When TaMoCo₄ [F4̄3m, no. 216] is calculated with HSE06, the lowest optical phonon at the zone centre (negative if imaginary) is -134.8 cm⁻¹.
We ran r2SCAN on CuNiCo₄ [F4̄3m, no. 216] (in the TiNiCo₄ lattice) and found that its lowest optical phonon at the zone centre (negative if imaginary) is 38.91 cm⁻¹.
When Y₂In [P6₃/mmc, no. 194] (-1.2% [11̄00] uniaxial strain) is calculated with PET-OMat-S (machine-learned potential), the lowest optical phonon at the zone centre (negative if imaginary) is 59.83 cm⁻¹.
We ran HSE06 on Ta2PtPd [Cmmm] (+1.5% biaxial strain in the (001) plane, other dimensions held) and found that its lowest optical phonon at the zone centre (negative if imaginary) is 51.34 cm⁻¹.
We ran PET-OMat-S (machine-learned potential) on LiTlC [F4̄3m, no. 216] and found that its lowest optical phonon at the zone centre (negative if imaginary) is 308.4 cm⁻¹.
When SrMn₂Sb₂ [P3̄m1, no. 164] (+2% biaxial strain parallel to (0001), zero out-of-plane strain) is calculated with r2SCAN (remark: not the ground state; doubtful: it relaxed to a cell whose proportions differ from the given one's by over 8%), the lowest optical phonon at the zone centre (negative if imaginary) is 59.33 cm⁻¹.
We ran PBEsol on CsSrBr₃ [Pnma, no. 62] and found that its lowest optical phonon at the zone centre (negative if imaginary) is 19.52 cm⁻¹.
When PbSi₃ [C2/m, no. 12] is calculated with r2SCAN, the lowest optical phonon at the zone centre (negative if imaginary) is 37.12 cm⁻¹.
We ran PBEsol on SrTa₂O₆ [P4/mmm, no. 123] and found that its lowest optical phonon at the zone centre (negative if imaginary) is 64.93 cm⁻¹, its mean electronic relative permittivity is 5.199, its mean lattice thermal conductivity at 300 K is 7.285 W/(m K), its lattice thermal conductivity across the c axis at 300 K is 8.415 W/(m K), its mean lattice thermal conductivity at 300 K with a single isotope of each element is 7.291 W/(m K) and its long-wavelength refractive index (mean over directions) is 2.280.
We ran PBEsol on Ca2LaAgF8 [I4/mmm] and found that its lowest optical phonon at the zone centre (negative if imaginary) is 87.69 cm⁻¹, its mean electronic relative permittivity is 2.587, its long-wavelength refractive index (mean over directions) is 1.608 and its birefringence (extraordinary less ordinary index) is 0.001.
We ran r2SCAN on PbHgS2 [Pmn21] (at 1 GPa) and found that its lowest optical phonon at the zone centre (negative if imaginary) is 12.40 cm⁻¹.
We ran PET-OMat-S (machine-learned potential) on La₃AuAl₃Si₂ [P6̄2m, no. 189] and found that its lowest optical phonon at the zone centre (negative if imaginary) is 58.44 cm⁻¹.
We ran PBEsol on YTiPdCu [F-43m] and found that its lowest optical phonon at the zone centre (negative if imaginary) is 65.44 cm⁻¹.
We ran PET-OMat-S (machine-learned potential) on In₂Al₂P₃Sb [R3m, no. 160] (under biaxial strain of +1% in the (112̄0) plane) and found that its lowest optical phonon at the zone centre (negative if imaginary) is 41.31 cm⁻¹.
We ran PBEsol on NiSiSe [Pca2₁, no. 29] and found that its lowest optical phonon at the zone centre (negative if imaginary) is 122.3 cm⁻¹.
When CdGeTeO₆ [P312, no. 149] is calculated with HSE06, the lowest optical phonon at the zone centre (negative if imaginary) is 122.3 cm⁻¹.